First-principles data

When Li2ZnSe2 (Pmm2) is calculated with r²SCAN+rVV10, the unit cell volume is 490.0 Å³, the number of atoms in the cell is 25 and the volume per atom is 19.60 Å³.
When LLGG (La₃Lu₂Ga₃O₁₂) (Ia3̄d) is calculated with r2SCAN, the unit cell volume is 2218 Å³, the number of atoms in the cell is 160 and the volume per atom is 13.86 Å³.
We ran r2SCAN on AgY (Cmcm) and found that its unit cell volume (Z = 4) is 197.1 Å³ and its volume per atom is 24.64 Å³.
We ran r2SCAN on PbTaSbO6 (P312) and found that its unit cell volume is 132.4 Å³ and its number of atoms in the cell is 9.
We ran r²SCAN+U+rVV10 on GdMn₂Na₃O₆ (C2/m) and found that its unit cell volume (24 atoms) is 283.9 Å³.
We ran PET-OMAD-S (machine-learned potential) on Ge₄Si₅Sn₃ (P3m1) and found that its unit cell volume is 290.1 Å³ and its number of formula units Z is 1.
When Cu₂SSe₂Sn (Cmc2₁) is calculated with PBEsol, the unit cell volume is 519.9 Å³, the number of formula units Z is 4 and the volume per atom is 21.66 Å³.
We ran PBE on K (Im-3m) and found that its unit cell volume (2 atoms) is 151.6 Å³.
We ran HSE06 on InLu₂ (P6₃/mmc) and found that its unit cell volume is 160.3 Å³ and its number of formula units Z is 2.
We ran r²SCAN+rVV10 on CsGaSi₉Te₂Zr₆ (Pmm2) and found that its unit cell volume (19 atoms) is 375.6 Å³ and its volume per atom is 19.77 Å³.
When Ca₂Cs₃F₇ (I4/mmm) is calculated with r²SCAN+rVV10, the unit cell volume is 474.5 Å³ and the number of atoms in the cell is 24.
When La4InSnO (Cmcm) is calculated with r2SCAN, the unit cell volume is 844.2 Å³ and the number of formula units Z is 4.